First-principles data

With HSE06, we obtain for the (001) facet of Ca2MnHfO6 (P21/c) (outermost layer 2 O, subsurface MnHf, from the bulk band edges) a surface electron affinity of 3.53 eV. Calculations on the (130) facet of SrYCuSe2S (Cmcm) (outermost layer Cu, subsurface SrS, from the bulk band edges) with r²SCAN yield a surface electron affinity of 2.91 eV. With HSE06, we obtain for the (100) facet of xenotime yttrium phosphate (I41/amd) (outermost layer O, subsurface YPO2, from the bulk band edges) a surface electron affinity of 0.96 eV. Calculations on the (01-1) facet of Nb2Se9 (P-1) (outermost layer 3 Se, subsurface 2 Se, from the bulk band edges) with r2SCAN+rVV10 yield a surface electron affinity of 4.11 eV. With HSE06, we obtain for the (101) facet of Ruddlesden-Popper K3Zn2F7 (outermost layer half a layer of F, subsurface ZnF, F and K, from the bulk band edges) a surface electron affinity of 1.26 eV. With PBEsol, we obtain for a (110) film of BaPdTe (about 11 Å thick (on the ordered crystal's own axes)) an electron affinity of 2.99 eV. With sX-LDA, we obtain for the (100) facet of CdHgS2 (Pna21) (3.6 Å thick film) a surface electron affinity of 4.09 eV. With HSE06, we obtain for the (110) facet of zinc aluminate spinel (Fd-3m) (outermost layer half a layer of Al, subsurface O, from the bulk band edges) a surface electron affinity of 1.41 eV. Calculations on the (130) facet of Na2LiGaAs2 (Cmce) (outermost layer Na, subsurface As, Na, LiGa, As, Na and As, from the bulk band edges) with r²SCAN yield a surface electron affinity of 1.86 eV. Calculations on the (01-12) facet of Ba3In4O9 (R32) (outermost layer BaO, subsurface O, from the bulk band edges) with HSE06 yield a surface electron affinity of 1.86 eV. With r²SCAN, we obtain for the (100) surface of ScV3O9 (C2/c) (ending in half a plane of Sc over O, from the bulk band edges) a surface electron affinity of 5.34 eV. Calculations on Cl replacing F (Cl_F) (site 1 of 3) in a sheet of In3SeF7 (1 in every 21 substituted) with HSE06 (remark: doubtful) yield an electron affinity of 3.89 eV.